Simulation summary

r²SCAN run on Lu₂MgGe₂ [P4/mbm] finished: product of resistivity and electron mean free path along the least favourable axis = 42.3 ×10⁻¹⁶ Ω m²
r²SCAN run on Pd₃Cu₆Au [P2₁/m] finished: product of resistivity and electron mean free path along the least favourable axis = 12.6 ×10⁻¹⁶ Ω m²
r²SCAN run on LaY₂Ni₂ [C2/c] finished: product of resistivity and electron mean free path along the least favourable axis = 30.1 ×10⁻¹⁶ Ω m²
r²SCAN run on Zr₂Nb₄C₃P₃ [C2/c] finished: product of resistivity and electron mean free path along the least favourable axis = 26.1 ×10⁻¹⁶ Ω m²